Calculated properties

| formula | symmetry | method | result |
|---|---|---|---|
| TiMoN | I4₁md, No. 109 | DFT-PBEsol | wavenumber of the lowest-lying optical phonon at the Brillouin zone centre (negative if imaginary) 111.2 1/cm; ab-plane electron-phonon resistivity at 300 K 78.41 μΩ·cm; phonon contribution to the c-axis resistivity at 300 K 167.1 μΩ·cm; λ_ep 0.949; electron mean free path λ (300 K) 1.593 nm |
| Al₃CrO₆ | C2/m, No. 12 | r2SCAN+U | calculated minimum direct band gap 3.37 eV |